Computed values

Crystal; Space group; Functional; Result
CsSbTe2; R3m; GGA-PBEsol; "cell volume V (hexagonal axes) 456.8 Å³; number of formula units Z 3"
CsPt2Te3 (cesium platinum telluride); R-3m; r²SCAN+rVV10; volume of the unit cell (hexagonal axes, Z = 6) 1169 Å³